Simulation summary

With DFT (r2SCAN), we obtain for InMgGe in P$\bar{6}$2m, hexagonal a unit cell volume (9 atoms) of 194.8 Å³.

Calculations on NiCu5 in P4/mmm with DFT (r2SCAN) yield a unit cell volume (Z = 1) of 67.65 Å³.

Calculations on ZnLa in Pnma, orthorhombic with DFT (r2SCAN) yield a volume of the conventional unit cell of 217.2 Å³, a number of formula units Z of 4 and a volume per atom of 27.15 Å³.

Calculations on AgNi$_{2}$S$_{4}$ in P2/m, monoclinic with DFT (PBEsol) yield a unit-cell volume of 231.4 Å³ and a number of atoms in the cell of 14.

With DFT (r2SCAN), we obtain for alpha-VAgO$_{3}$ in C2/c, monoclinic a cell volume of 577.2 Å³, a number of formula units Z of 8 and a volume per atom of 14.43 Å³.

With hybrid DFT (HSE06), we obtain for HfZrSi2As2 in P4mm a volume of the conventional unit cell of 106.5 Å³ and a number of atoms in the cell of 6.

Calculations on Ga$_{4}$AuRu$_{2}$ in I4/mmm, tetragonal with hybrid DFT (HSE06) yield a cell volume (Z = 2) of 219.5 Å³.

With DFT (r2SCAN), we obtain for Ba$_{2}$Ge$_{2}$BN in Imm2, orthorhombic a unit cell volume of 1222 Å³, a number of atoms in the cell of 48 and a volume per atom of 25.45 Å³.